Calculated properties

ruthenium oxide in Pa-3 by r2SCAN → isotropic Young's modulus 397 GPa, isotropic Poisson's ratio 0.252, single-crystal elastic constant C11 450 GPa, single-crystal elastic constant C33 450 GPa, single-crystal elastic constant C44 174 GPa, single-crystal elastic constant C66 174 GPa [lab value: C44 = 144 GPa (cubic Pa-3, Brillouin scattering)]